| compound | method | remark | pressure [GPa] |
|---|---|---|---|
| C84H16 glass (2.822 g/cc) | r2SCAN+rVV10 | a learned potential made the glass; the glass is under strong stress | 14.5 |